Simulation summary

optB88-vdW gives AuLiTe (space group F-43m, cubic) a wavenumber of the lowest-lying optical phonon at the Brillouin zone centre (negative if imaginary) of 92.36 cm-1.
HSE06 gives the (110) surface of Cu2ZnSiSe2S2 (space group C2) (ending in half a plane of Se over Cu, from the bulk band edges) a surface ionisation energy of 6.2 eV.
r²SCAN+rVV10 predicts that MnLaBaSe₄ (space group Cmcm, orthorhombic) has a mean net atomic charge of Ba from Bader analysis of 1.44 e, a mean net atomic charge of La from Bader analysis of 1.90 e, a mean net atomic charge of Mn from Bader analysis of 1.18 e and a mean net atomic charge of Se from Bader analysis of -1.13 e.
r²SCAN+rVV10 gives C₁₀H₆Cl₂N₂O₂ (space group P2₁/c, monoclinic) an effective mass of electrons at an angle of 12° to [10−1] of 0.73 mₑ, an effective electron mass in the b direction of 2.6 mₑ and an electron eff. mass (31° off the (100) normal) of 16 mₑ.
r²SCAN+rVV10 predicts that C₉H₉NO₃ (space group P-1, triclinic) has a mean atoms-in-molecules (AIM) basin volume for C of 10.1 Å3, a mean atoms-in-molecules (AIM) basin volume for H of 6.1 Å3, a mean atoms-in-molecules (AIM) basin volume for O of 15.7 Å3 and a mean atoms-in-molecules (AIM) basin volume for N of 7.3 Å3.
r²SCAN+rVV10 predicts that a cubic RuSe₂(100) slab has a surface ionisation energy of 5.2 eV.
r2SCAN gives Pt₆Pd₅V (space group Cmmm, orthorhombic) a PDOS(EF) of vanadium 3d orbitals per eV per atom of V of 0.77, a PDOS(EF) of palladium 4d orbitals per eV per atom of Pd of 1.10 and a PDOS(EF) of platinum 5d orbitals per eV per atom of Pt of 1.06.
r²SCAN+rVV10 predicts that cubic Ir(110) grown on tetragonal InGaP₂(112) [zincblende (110)], lattice match 3 (remark: this method failed a lab check: work of separation) has a work of interfacial separation of 3.88 J m⁻².
r2SCAN predicts that L12 Mn3Ir (space group Pm-3m) has an incompressibility of 144 GPa.
r2SCAN gives Bi₂Pt₇MgP₂ (space group I4/mmm, tetragonal) a 5d orbital population per Pt atom (occupied states) of 9.0, a platinum 5d band centre (filled states only, Fermi level at zero) of -3.45 eV, a 6s orbital population per Bi atom (occupied states) of 1.9, a bismuth 6s band centre (filled states only, Fermi level at zero) of -10.99 eV, a 6p orbital population per Bi atom (occupied states) of 3.0 and a bismuth 6p band centre (filled states only, Fermi level at zero) of -3.47 eV.
r²SCAN+U gives Co₂SrO₄ (space group P2₁/m, monoclinic) a Co–O nearest-neighbor distance of 1.90 Å and a Sr–O nearest-neighbor distance of 2.46 Å.
r²SCAN+rVV10 with HSE06 band edges gives antisite cesium on the erbium sublattice in ZnErCsSe₃ (space group Cmcm, orthorhombic) (in the growth regime where the defect forms most readily) (remark: further charges may be stable) an energy of formation for net charge 0 with the electron chemical potential at the VBM of 2.93 eV, an energy of formation for net charge -1 with the electron chemical potential at the VBM of 3.62 eV and an energy of formation for net charge -2 with the electron chemical potential at the VBM of 4.86 eV.
r²SCAN + spin-orbit coupling gives Sc₂Ba₃O₅Br₂ (space group I4/mmm, tetragonal) a r2SCAN Eg w/ SOC of 4.32 eV.
r2SCAN predicts that Cu₆SrSb₂ (space group P4/mmm, tetragonal) has a mean atoms-in-molecules (AIM) basin volume for Sr of 20.2 Å3, a mean atoms-in-molecules (AIM) basin volume for Cu of 13.5 Å3 and a mean atoms-in-molecules (AIM) basin volume for Sb of 31.3 Å3.
r2SCAN predicts that SnGaAu₃ (space group C2/m, monoclinic) has a calculated bandgap energy of 0.0 eV.
r2SCAN predicts that ScFe4B2 (space group Cmmm) has a logarithmic volume derivative of the magnetic moment of 1.36 and a bulk modulus B of 160 GPa.
r²SCAN+rVV10 predicts that amorphous Si70B15La15 oxide (remark: a learned potential made the glass) has a harmonic cV at 100 K of 0.235 J/g·K, a harmonic cV at 150 K of 0.355 J/g·K, a harmonic cV at 200 K of 0.454 J/g·K, a harmonic cV at 250 K of 0.536 J/g·K, a harmonic cV at 300 K of 0.605 J/g·K and a harmonic cV at 400 K of 0.711 J/g·K.
r2SCAN gives Nb3Sc on amorphous Al2O3 (remark: a learned potential made the glass; this method failed a lab check: effective work function on HfO₂) an EWF of 3.65 eV.
r2SCAN predicts that In₂NbZr₃ (space group Cmmm, orthorhombic) has an ε″ (interband, 3 eV) of 18 and an ε″ (interband, 5 eV) of 10.
r2SCAN gives PtRhCo₆ (space group P-6m2, hexagonal) a smallest cobalt–cobalt separation d_min of 2.45 Å, a Co–Rh nearest-neighbor distance of 2.57 Å and a Co–Pt nearest-neighbor distance of 2.58 Å.
HSE06 gives the complex formed by a fluorine dopant on an oxygen site and a nitrogen dopant on an oxygen site in C-type Sc₂O₃ (remark: the host may rearrange around F_O–N_O(+5); shallow levels aren't counted) a highest stable charge state q_max of 5 e.
r²SCAN+rVV10 predicts that SnAg₂TlBr₈ (space group P-1, triclinic) has a Sn–Br nearest-neighbor distance of 2.59 Å, an Ag–Br nearest-neighbor distance of 2.63 Å and a Tl–Br nearest-neighbor distance of 3.27 Å.
r2SCAN predicts that Mg2ZrZn3 (space group P4/mmm) has an ε1 at 633 nm of -6.3 and an imaginary part of the dielectric constant at a wavelength of 633 nm of 23.
PBEsol gives NbB (space group I4₁/amd, tetragonal) (at a pressure of 10 GPa) a density of states N(E) averaged over approximately EF ± 0.2 eV of 0.259 states/eV per atom.